Computed values

Crystal	Space group	Theory	Result
Cu3Ag3Sn2	P4mm	r²SCAN	cell volume V 134.2 Å³; number of atoms in the cell 8
PtAl5	I4/mcm	r²SCAN	cell volume V (Z = 4) 403.2 Å³
K2In2Cr2O7	P-3m1	PBE+U	cell volume V 322.9 Å³; number of atoms in the cell 13
Hf2ZrSiO8	Pmm2	MACE-MPA-0 (machine-learned potential)	cell volume V 131.9 Å³; number of formula units Z 1
Ga4NPAs2	R3m	GGA-PBEsol	cell volume V (hexagonal axes, 24 atoms) 458.2 Å³
Li3TaO4	Pmn21	r²SCAN	cell volume V 178.2 Å³; number of atoms in the cell 16
HfZrCu	I4mm	PET-MAD-S 1.6 (machine-learned potential)	cell volume V 113.3 Å³; number of formula units Z 2
La4FeGe	P-1	r²SCAN	cell volume V (Z = 2) 358.1 Å³